First-principles data

Within r2SCAN, the interface between Sc₃CoC₄ and BeTe(001) is found to have an interface energy of 0.10 J/m².
the interface between ZrGa₂ and Si(110) was studied in r2SCAN, where its interface energy equals 0.82 J/m².
ZrNi2Si2 on ZnO(0001) was studied in r2SCAN, where its interface energy equals -1.52 J/m².
Within r2SCAN, the interface between RuZn₃ and 4H-SiC(0001) is found to have an interface energy of 1.31 J/m².
the interface between TiIr₃ and 3C-SiC(001) was studied in r2SCAN, where its interface energy equals 1.94 J/m².
Within r2SCAN, the interface between Zr₃Ir and AlGaN₂(000-1) is found to have an interface energy of -0.75 J/m².
Within r2SCAN, the interface between Ga and InP(001) is found to have an interface energy of 0.34 J/m².
the interface between NbS and Ge(111) was studied in r2SCAN, where its interface energy equals -0.46 J/m².
the interface between ScNi₂Ga and N-terminated diamond(111) was studied in r2SCAN, where its interface energy equals 4.08 J/m².
Within r2SCAN, the interface between TiAl and c-BN(110) is found to have an interface energy of 2.82 J/m².
the interface between MoRh₃ and ZnO(10-10) was studied in r2SCAN, where its interface energy equals 2.03 J/m².
Within r2SCAN, PdCoO2 on Si(111) is found to have an interface energy of -5.52 J/m².
the interface between Y₃Si₅ and Si(111) was studied in r2SCAN, where its interface energy equals 0.24 J/m².
the interface between Sc₃Si₅ and BeTe(001) was studied in r2SCAN, where its interface energy equals 0.174 J/m².
the interface between Mo and GaN(000-1) was studied in r2SCAN, where its interface energy equals 1.74 J/m².
Within r2SCAN, LaB6 on β-Ga2O3(100) is found to have an interface energy of -1.71 J/m².
the interface between Cr₃Si and Ge(110) was studied in r2SCAN, where its interface energy equals 1.71 J/m².
Within r2SCAN, the interface between La₃Sn₇ and Ge(110) is found to have an interface energy of 0.14 J/m².
Within r2SCAN, the interface between ZrSi₂ and In₂AsP(110) is found to have an interface energy of -0.19 J/m².
the interface between Ni₂B and Ge(001) was studied in r2SCAN, where its interface energy equals 1.17 J/m².
Within r2SCAN, the interface between ZrC and GaSb(001) is found to have an interface energy of 0.60 J/m².
Within r2SCAN, the interface between Mg₂Cu and InP(001) is found to have an interface energy of -0.07 J/m².
IrSn2 on Si(001) was studied in r2SCAN, where its interface energy equals 0.47 J/m².
Within r2SCAN, the interface between MoSi₂ and Si(110), with interfacial Li is found to have an interface energy of 1.49 J/m².